We ran r2SCAN+rVV10 on CaI2 in P-3m1 and found that its vibrational contribution to the entropy at 50 K is 30.9 J/(mol K), its vibrational contribution to the entropy at 100 K is 66.6 J/(mol K), its vibrational contribution to the entropy at 200 K is 112.8 J/(mol K), its vibrational contribution to the entropy at 298 K is 141.6 J/(mol K), its vibrational contribution to the entropy at 600 K is 193.2 J/(mol K) and its vibrational contribution to the entropy at 1000 K is 231.0 J/(mol K). Experimentally, it has a standard entropy of 143 J/(mol K) (298 K). When zinc gallium selenide (ZnGa2Se4) in P-42m is calculated with r2SCAN, the vibrational contribution to the entropy at 50 K is 31.5 J/(mol K), the vibrational contribution to the entropy at 100 K is 90.3 J/(mol K), the vibrational contribution to the entropy at 200 K is 184.8 J/(mol K), the vibrational contribution to the entropy at 298 K is 248.5 J/(mol K), the vibrational contribution to the entropy at 600 K is 366.8 J/(mol K) and the vibrational contribution to the entropy at 1000 K is 455.0 J/(mol K). When CdC2H3PO3·H2O in Pmn21 is calculated with r2SCAN+rVV10, the vibrational contribution to the entropy at 50 K is 21 J/(mol K), the vibrational contribution to the entropy at 100 K is 60 J/(mol K), the vibrational contribution to the entropy at 200 K is 133 J/(mol K), the vibrational contribution to the entropy at 298 K is 191 J/(mol K), the vibrational contribution to the entropy at 600 K is 330 J/(mol K) and the vibrational contribution to the entropy at 1000 K is 458 J/(mol K). When lead zirconate (PbZrO3) in P21/c is calculated with r2SCAN, the vibrational contribution to the entropy at 50 K is 16.0 J/(mol K), the vibrational contribution to the entropy at 100 K is 42.5 J/(mol K), the vibrational contribution to the entropy at 200 K is 90.5 J/(mol K), the vibrational contribution to the entropy at 298 K is 128.5 J/(mol K), the vibrational contribution to the entropy at 600 K is 207.0 J/(mol K) and the vibrational contribution to the entropy at 1000 K is 268.5 J/(mol K). We ran r2SCAN+rVV10 on GaGeAsS in P3m1 and found that its vibrational contribution to the entropy at 50 K is 16.0 J/(mol K), its vibrational contribution to the entropy at 100 K is 43.2 J/(mol K), its vibrational contribution to the entropy at 200 K is 91.6 J/(mol K), its vibrational contribution to the entropy at 298 K is 126.4 J/(mol K), its vibrational contribution to the entropy at 600 K is 192.8 J/(mol K) and its vibrational contribution to the entropy at 1000 K is 243.2 J/(mol K). We ran r2SCAN on DyCuS2 in Pnma and found that its vibrational contribution to the entropy at 50 K is 18.4 J/(mol K), its vibrational contribution to the entropy at 100 K is 50.4 J/(mol K), its vibrational contribution to the entropy at 200 K is 101.6 J/(mol K), its vibrational contribution to the entropy at 298 K is 137.6 J/(mol K), its vibrational contribution to the entropy at 600 K is 204.4 J/(mol K) and its vibrational contribution to the entropy at 1000 K is 254.8 J/(mol K). We ran r2SCAN+rVV10 on ordered CdTe0.25Se0.75 in P-43m and found that its vibrational contribution to the entropy at 50 K is 18.4 J/(mol K), its vibrational contribution to the entropy at 100 K is 39.8 J/(mol K), its vibrational contribution to the entropy at 200 K is 69.6 J/(mol K), its vibrational contribution to the entropy at 298 K is 88.6 J/(mol K), its vibrational contribution to the entropy at 600 K is 122.8 J/(mol K) and its vibrational contribution to the entropy at 1000 K is 148.2 J/(mol K). When Mn3Pd5 in Cmmm is calculated with r2SCAN, the vibrational contribution to the entropy at 50 K is 24.8 J/(mol K), the vibrational contribution to the entropy at 100 K is 92.8 J/(mol K), the vibrational contribution to the entropy at 200 K is 204.8 J/(mol K), the vibrational contribution to the entropy at 298 K is 279.2 J/(mol K), the vibrational contribution to the entropy at 600 K is 414.4 J/(mol K) and the vibrational contribution to the entropy at 1000 K is 516.0 J/(mol K). When CaAs2O6 in P-31m is calculated with r2SCAN, the vibrational contribution to the entropy at 50 K is 5.4 J/(mol K), the vibrational contribution to the entropy at 100 K is 26.1 J/(mol K), the vibrational contribution to the entropy at 200 K is 81.0 J/(mol K), the vibrational contribution to the entropy at 298 K is 134.1 J/(mol K), the vibrational contribution to the entropy at 600 K is 261.0 J/(mol K) and the vibrational contribution to the entropy at 1000 K is 368.1 J/(mol K). We ran r2SCAN on Cu2ZnSiSe3S in Cm and found that its vibrational contribution to the entropy at 50 K is 32.8 J/(mol K), its vibrational contribution to the entropy at 100 K is 93.6 J/(mol K), its vibrational contribution to the entropy at 200 K is 194.4 J/(mol K), its vibrational contribution to the entropy at 298 K is 264.8 J/(mol K), its vibrational contribution to the entropy at 600 K is 397.6 J/(mol K) and its vibrational contribution to the entropy at 1000 K is 498.4 J/(mol K). When RbLaW2O8 in C2/m is calculated with r2SCAN, the vibrational contribution to the entropy at 50 K is 28 J/(mol K), the vibrational contribution to the entropy at 100 K is 84 J/(mol K), the vibrational contribution to the entropy at 200 K is 190 J/(mol K), the vibrational contribution to the entropy at 298 K is 272 J/(mol K), the vibrational contribution to the entropy at 600 K is 451 J/(mol K) and the vibrational contribution to the entropy at 1000 K is 596 J/(mol K). When NdTiO3 in Pnma is calculated with r2SCAN+U, the vibrational contribution to the entropy at 50 K is 6.5 J/(mol K), the vibrational contribution to the entropy at 100 K is 24.5 J/(mol K), the vibrational contribution to the entropy at 200 K is 66.5 J/(mol K), the vibrational contribution to the entropy at 298 K is 103.0 J/(mol K), the vibrational contribution to the entropy at 600 K is 180.0 J/(mol K) and the vibrational contribution to the entropy at 1000 K is 241.5 J/(mol K). We ran r2SCAN on Zn3Ga2Cr12S24 in I-4m2 and found that its vibrational contribution to the entropy at 50 K is 49 J/(mol K), its vibrational contribution to the entropy at 100 K is 230 J/(mol K), its vibrational contribution to the entropy at 200 K is 648 J/(mol K), its vibrational contribution to the entropy at 298 K is 984 J/(mol K), its vibrational contribution to the entropy at 600 K is 1648 J/(mol K) and its vibrational contribution to the entropy at 1000 K is 2161 J/(mol K). When SrCaS2 in P4/nmm is calculated with r2SCAN+rVV10, the vibrational contribution to the entropy at 50 K is 8.4 J/(mol K), the vibrational contribution to the entropy at 100 K is 36.0 J/(mol K), the vibrational contribution to the entropy at 200 K is 87.6 J/(mol K), the vibrational contribution to the entropy at 298 K is 123.6 J/(mol K), the vibrational contribution to the entropy at 600 K is 190.8 J/(mol K) and the vibrational contribution to the entropy at 1000 K is 241.2 J/(mol K). We ran r2SCAN on lead tantalum fluoride (PbTaF7) in P21/m and found that its vibrational contribution to the entropy at 50 K is 36.9 J/(mol K), its vibrational contribution to the entropy at 100 K is 90.9 J/(mol K), its vibrational contribution to the entropy at 200 K is 180.9 J/(mol K), its vibrational contribution to the entropy at 298 K is 251.1 J/(mol K), its vibrational contribution to the entropy at 600 K is 393.3 J/(mol K) and its vibrational contribution to the entropy at 1000 K is 504.0 J/(mol K). We ran r2SCAN on Ag5(PO4)Se in P4/nmm and found that its vibrational contribution to the entropy at 50 K is 65 J/(mol K), its vibrational contribution to the entropy at 100 K is 152 J/(mol K), its vibrational contribution to the entropy at 200 K is 276 J/(mol K), its vibrational contribution to the entropy at 298 K is 361 J/(mol K), its vibrational contribution to the entropy at 600 K is 530 J/(mol K) and its vibrational contribution to the entropy at 1000 K is 664 J/(mol K). We ran r2SCAN+rVV10 on C8H10O8P2U in P21/c and found that its vibrational contribution to the entropy at 50 K is 38 J/(mol K), its vibrational contribution to the entropy at 100 K is 107 J/(mol K), its vibrational contribution to the entropy at 200 K is 232 J/(mol K), its vibrational contribution to the entropy at 298 K is 342 J/(mol K), its vibrational contribution to the entropy at 600 K is 626 J/(mol K) and its vibrational contribution to the entropy at 1000 K is 905 J/(mol K). We ran r2SCAN+rVV10 on cadmium antimonide (CdSb2) in I4122 and found that its vibrational contribution to the entropy at 50 K is 29.4 J/(mol K), its vibrational contribution to the entropy at 100 K is 65.1 J/(mol K), its vibrational contribution to the entropy at 200 K is 111.3 J/(mol K), its vibrational contribution to the entropy at 298 K is 140.1 J/(mol K), its vibrational contribution to the entropy at 600 K is 191.7 J/(mol K) and its vibrational contribution to the entropy at 1000 K is 229.8 J/(mol K). When KSr(BH4)3 in Pna21 is calculated with r2SCAN, the vibrational contribution to the entropy at 50 K is 31 J/(mol K), the vibrational contribution to the entropy at 100 K is 83 J/(mol K), the vibrational contribution to the entropy at 200 K is 173 J/(mol K), the vibrational contribution to the entropy at 298 K is 243 J/(mol K), the vibrational contribution to the entropy at 600 K is 401 J/(mol K) and the vibrational contribution to the entropy at 1000 K is 556 J/(mol K). When ordered Mg0.75Cd0.25O in Pmn21 is calculated with r2SCAN, the vibrational contribution to the entropy at 50 K is 2.4 J/(mol K), the vibrational contribution to the entropy at 100 K is 8.4 J/(mol K), the vibrational contribution to the entropy at 200 K is 22.6 J/(mol K), the vibrational contribution to the entropy at 298 K is 36.0 J/(mol K), the vibrational contribution to the entropy at 600 K is 65.8 J/(mol K) and the vibrational contribution to the entropy at 1000 K is 90.2 J/(mol K). When tetrathallium mercury hexaiodide (Tl4HgI6) in P4/mnc is calculated with r2SCAN+rVV10, the vibrational contribution to the entropy at 50 K is 224 J/(mol K), the vibrational contribution to the entropy at 100 K is 392 J/(mol K), the vibrational contribution to the entropy at 200 K is 575 J/(mol K), the vibrational contribution to the entropy at 298 K is 683 J/(mol K), the vibrational contribution to the entropy at 600 K is 874 J/(mol K) and the vibrational contribution to the entropy at 1000 K is 1014 J/(mol K). We ran r2SCAN on alpha-yttrium dicarbide (YC2) and found that its vibrational contribution to the entropy at 50 K is 3.9 J/(mol K), its vibrational contribution to the entropy at 100 K is 15.3 J/(mol K), its vibrational contribution to the entropy at 200 K is 39.6 J/(mol K), its vibrational contribution to the entropy at 298 K is 60.0 J/(mol K), its vibrational contribution to the entropy at 600 K is 102.9 J/(mol K) and its vibrational contribution to the entropy at 1000 K is 138.0 J/(mol K). Experimentally, it has a standard entropy of 13 cal/(mol K) (298 K). When CuInSiTe4 in I-4 is calculated with r2SCAN+rVV10, the vibrational contribution to the entropy at 50 K is 53.2 J/(mol K), the vibrational contribution to the entropy at 100 K is 123.9 J/(mol K), the vibrational contribution to the entropy at 200 K is 222.6 J/(mol K), the vibrational contribution to the entropy at 298 K is 287.0 J/(mol K), the vibrational contribution to the entropy at 600 K is 405.3 J/(mol K) and the vibrational contribution to the entropy at 1000 K is 494.2 J/(mol K). When NiCo2SiO4 in Cm is calculated with r2SCAN+U, the vibrational contribution to the entropy at 50 K is 12.0 J/(mol K), the vibrational contribution to the entropy at 100 K is 44.0 J/(mol K), the vibrational contribution to the entropy at 200 K is 108.8 J/(mol K), the vibrational contribution to the entropy at 298 K is 163.2 J/(mol K), the vibrational contribution to the entropy at 600 K is 280.0 J/(mol K) and the vibrational contribution to the entropy at 1000 K is 376.0 J/(mol K).